## C₁₂H₁₂F₆N₂O₄Si (space group P2₁/c, No. 14)
r2SCAN+rVV10 results
formation energy: -0.9 eV/atom

## PtZnF₆ (space group P3̄1c, No. 163)
r²SCAN results
mean Bader charge (Zn): 1.58 e
mean Bader charge (Pt): 2.07 e
mean Bader charge (F): -0.61 e

## AlGaSb₂(110) contacted by Ru₂Si
r2SCAN with HSE06 band edges results
remark: this method failed a lab check: a barrier's change between two contacts on one III–V crystal; this method failed a lab check: a barrier's change between two nitrides or other such compounds on Si or Ge
electron barrier: 0.42 eV
hole barrier: 0.43 eV

## C₂₈H₁₈Br₄CuF₂N₂O₂ (space group C2, No. 5)
HSE06 results
computed least direct gap: 2.96 eV

## TbBS₃ (space group Pna2₁, No. 33), temperature: 600 K
r²SCAN results
cubic forces at classical thermal displacements percent of harmonic: 23
four phonon percent of heat carrying phonons scattering: 9
tunnelling percent of conductivity: 21

## PbCsCO₃F (space group P6̄m2, No. 187), +1% (0001) biaxial strain
r²SCAN results
computed smallest direct gap: 4.305 eV

## Y₂LaN₃ (space group C2/m, No. 12), mobile holes (h⁺)
HSE06 + spin-orbit coupling results
Seebeck coefficient at 900 K (doping 1e+18 per cm³): 629 μV/K
Seebeck coefficient at 900 K (doping 1e+19 per cm³): 564 μV/K
Seebeck coefficient at 900 K (doping 1e+20 per cm³): 370 μV/K
Seebeck coefficient at 900 K (doping 1e+21 per cm³): 189 μV/K

## ZnSbO3 (space group R3)
r²SCAN results
net magnetic moment: 0.0 μB/atom

## HgCu₂SiSeTe₃ (space group Cm, No. 8), (010)-oriented surface, 4.3 Å thin film
PET-OMat-S (machine-learned potential) results
remark: doubtful: the cells may differ in a second way, such as a distortion that only some of them made, so their differences needn't come from the stated change
surface energy: 0.3 J/m2

## K₃Rh(C₂O₄)₂Cl₂·4H₂O (space group C2/m, No. 12)
r²SCAN results
rms displacement along one axis at 0 K (K): 0.069 Å
rms displacement along one axis at 0 K (Rh): 0.039 Å
rms displacement along one axis at 0 K (H): 0.163 Å
rms displacement along one axis at 0 K (C): 0.061 Å
rms displacement along one axis at 0 K (O): 0.076 Å
rms displacement along one axis at 0 K (Cl): 0.062 Å

## Pb5ZnGa6S15 (space group Ama2)
HSE06 results
computed band gap: 3.1 eV
measured: band gap = 2.32 eV (orthorhombic)

## SnInCu₆ (space group P4/mmm, No. 123), 1:1 superlattice
HSE06 results
computed band gap: 0.0 eV

## zinc oxysulphate (space group P2₁/m, No. 11), carbon incorporated on the oxygen sublattice, at (0.63, 0.25, 0.26) on a 2e lattice site
r2SCAN with HSE06 band edges results
zero phonon line (electron capture at charge +1): 3.23 eV
relaxation energy (electron capture at charge +1): 1.53 eV
mean phonon energy (electron capture at charge +1): 92 meV
classical barrier to nonradiative capture (electron capture at charge +1): 0.47 eV
emission peak if radiative (electron capture at charge +1): 1.69 eV
emission width at 300 K (electron capture at charge +1): 0.91 eV

## SnAg₂TeSe₂ (space group Cmc2₁, No. 36)
r2SCAN + spin-orbit coupling results
remark: The undoped crystal's own electrons and holes change the coefficient by 10 μV/K or more up to 10¹⁸ per cm³ at 300 K, up to 10¹⁹ at 600 K and up to 10²⁰ at 900 K, and the second set's often at heavier doping and lower temperature too. Those values, of which some even have their sign reversed, hang on the gap, and on giving electrons and holes the same relaxation time. r2SCAN usually makes a gap too narrow. HSE06 gives these bands a gap of 0.63 eV
undoped conductivity over relaxation time (a, 300 K): 0.025 ×10¹⁸ per Ω m s
undoped conductivity over relaxation time (a, 600 K): 0.35 ×10¹⁸ per Ω m s
undoped conductivity over relaxation time (a, 900 K): 1.0 ×10¹⁸ per Ω m s
undoped conductivity over relaxation time (b, 300 K): 0.031 ×10¹⁸ per Ω m s
undoped conductivity over relaxation time (b, 600 K): 0.42 ×10¹⁸ per Ω m s
undoped conductivity over relaxation time (b, 900 K): 1.2 ×10¹⁸ per Ω m s

## Na₃GdP₂O₈ (space group P1̄, No. 2)
r²SCAN results
mean Bader charge (Na): 0.90 e
mean Bader charge (Gd): 2.27 e
mean Bader charge (P): 3.86 e
mean Bader charge (O): -1.59 e

## AlMgCa₃ (space group Pm3̄m, No. 221)
r²SCAN results
field gradient Vzz (Mg): -0.95 ×10²¹ V/m²
field gradient's asymmetry (Mg): 0.00
quadrupole coupling size (Mg): 4.59 MHz
highest NQR line (Mg): 1.38 MHz
field gradient Vzz (Al): -3.14 ×10²¹ V/m²
field gradient's asymmetry (Al): 0.00

## InAuAgBa₂ (space group Pmmm, No. 47), 1:1 superlattice
MS-PBEl results
density of states within about 0.4 eV of the Fermi level: 0.607 states/eV per atom

## FeTlK₂F₆ (space group P2₁/c, No. 14)
r2SCAN+U results
formation energy: -2.7 eV/atom

## SnP3O9 (space group P-6c2)
r²SCAN results
net magnetic moment: 0.0 μB/atom

## NbGa3 (space group I4/mmm)
r²SCAN results
plasma energy: 2.1 eV
root mean square Fermi speed: 0.41 ×10⁶ m/s
coupling weighted logarithmic mean phonon energy: 19 meV
coupling weighted root mean square phonon energy: 22 meV
lambda times mean square phonon energy: 58 meV²
phonon energy below which half of lambda lies: 20 meV

## HfCo2Al5 (space group I4/mmm)
r²SCAN results
volume: 14 Å³/atom

## Pt₂Co₄Fe₂Mn (space group P3m1, No. 156), -1% (0001) biaxial strain
HSE06 results
remark: doubtful: the cells may be in different spin or electronic states, so their differences needn't come from the stated change
density of states within about 0.2 eV of the Fermi level: 0.314 states/eV per atom
spin polarisation near the Fermi level: -23.49 %
largest spin moment on one atom: 3.639 μB

## ScY₈ (space group I4/mmm, No. 139)
r²SCAN results
resistivity times mean free path along worst axis: 47.6 ×10⁻¹⁶ Ω m²

## SrYAgS3 (space group Pnma)
r²SCAN results
field gradient Vzz (Ag): 3.26 ×10²¹ V/m²
field gradient's asymmetry (Ag): 0.45
field gradient Vzz (Sr): 3.66 ×10²¹ V/m²
field gradient's asymmetry (Sr): 0.26
quadrupole coupling size (Sr): 27.0 MHz
highest NQR line (Sr): 4.48 MHz

## PdRb₂F₆ (space group Fm3̄m, No. 225)
r²SCAN results
static dielectric constant: 5

## ZnPt₁₂Fe₃ (space group P4/mmm, No. 123)
r²SCAN results
states at the Fermi level: 0.74 per eV per atom

## Sn₄Ni₁₅Mn (space group P4/mmm, No. 123)
r2SCAN + spin-orbit coupling results
spin magnetisation: 0.33 T

## CuNpAsO (space group P4/nmm, No. 129)
MACE-MPA-0 (machine-learned potential) results
remark: without LO-TO splitting
highest zone-center phonon frequency: 386 cm-1

## Al₂PdSr (space group Cmcm, No. 63)
r²SCAN results
field gradient Vzz (Sr): -6.56 ×10²¹ V/m²
field gradient's asymmetry (Sr): 0.93
quadrupole coupling size (Sr): 48.4 MHz
highest NQR line (Sr): 7.47 MHz
field gradient Vzz (Pd): 8.51 ×10²¹ V/m²
field gradient's asymmetry (Pd): 0.24

## Nb₂ScSr₃O₉ (space group P3̄m1, No. 164)
r²SCAN results
resistivity times mean free path along worst axis: 27.0 ×10⁻¹⁶ Ω m²

## Ga₂CuTe₄ (space group P4̄2m, No. 111)
PBEsol results
remark: without LO-TO splitting
highest zone-center phonon frequency: 226 cm-1

## YbAu3B2 (space group P6/mmm)
r²SCAN results
density: 14.18 g/cm³
mean distance to the nearest neighbour: 2.466 Å
lattice constant a: 5.733 Å
lattice constant c: 3.231 Å
mean distance from the Au site to its 4 nearest neighbours: 2.313 Å